With r2SCAN+U, we obtain for Au3 Fe1 O6 (C2/m, #12) (evaluated at temperature T = 600 K) a κL of 7.7 W/mK, a lattice thermal conductivity without isotope scattering of 7.7 W/mK, a κL at 100 nm grain size of 5.7 W/mK, a lattice thermal diffusivity of 2.6 mm²/s, a volumetric heat capacity at constant volume of 2.95 MJ/(m³ K) and a heat-capacity-weighted anharmonic linewidth (% of frequency) of 2.4.